First-principles data

[r2SCAN meta-GGA] MnCuAl (Imma): calculated band gap = 0.00 eV